DFT results

| Compound | Space group | Case | Functional | Remark | Photon energy at which absorption reaches 1 per μm [eV] |
|---|---|---|---|---|---|
| Ge2VO6 | C2/c, No. 15 | - | r²SCAN+U with independent particles and r²SCAN+U's gap, where absorption reaches 1 per μm | by direct transitions alone, 0.09 eV above the indirect gap | 1.23 |
| LiLuMg18Se16S4 | P3m1, No. 156 | gap: G0W0, wavelength: 589, thickness: 500 | r²SCAN with independent particles and G0W0's gap, where absorption reaches 1 per μm | by direct transitions alone, 3.06 eV above the indirect gap | 4.66 |
| AgPN2 | I-42d, No. 122 | - | r²SCAN with independent particles and HSE06's gap, where absorption reaches 1 per μm | by direct transitions alone, 1.03 eV above the indirect gap | 4.41 |